Formula & Symmetry & System & Functional & Remark & Result \\
\hline
monoclinic ZrO$_{2}$ & P2$_{1}$/c & (C$_{\mathrm{O}}$ + C$_{\mathrm{O}}$) complex & PBE0 & a level of C_O–C_O may be missing & binding energy (positive if they attract) (C_O(+1) + C_O(+3) → C_O–C_O(+4)) 4.72 eV; binding energy (positive if they attract) (C_O(+1) + C_O(+1) → C_O–C_O(+2)) 5.92 eV; binding energy (positive if they attract) (C_O(-2) + C_O(+3) → C_O–C_O(+1)) 5.27 eV; binding energy (positive if they attract) (C_O(-2) + C_O(+2) → C_O–C_O(0)) 4.73 eV; binding energy (positive if they attract) (C_O(-2) + C_O(0) → C_O–C_O(-2)) 2.45 eV; binding energy (positive if they attract) (C_O(-2) + C_O(-2) → C_O–C_O(-4)) -0.91 eV \\
monoclinic HfO$_{2}$ & - & (S$_{\mathrm{O}}$ + Zr$_{\mathrm{Hf}}$) complex & r2SCAN & - & binding energy (positive if they attract) (S_O(+4) + Zr_Hf(0) → S_O–Zr_Hf(+4)) -0.02 eV; binding energy (positive if they attract) (S_O(+2) + Zr_Hf(0) → S_O–Zr_Hf(+2)) 0.03 eV; binding energy (positive if they attract) (S_O(0) + Zr_Hf(0) → S_O–Zr_Hf(0)) 0.04 eV; binding energy (positive if they attract) (S_O(-1) + Zr_Hf(0) → S_O–Zr_Hf(-1)) 0.25 eV \\
α-quartz SiO$_{2}$ & - & (C$_{\mathrm{Si}}$ + O$_{\mathrm{i}}$) complex & HSE06 & the host may rearrange around C_Si–O_i(+2) & binding energy (positive if they attract) (Fermi level at the valence band's top) 1.54 eV \\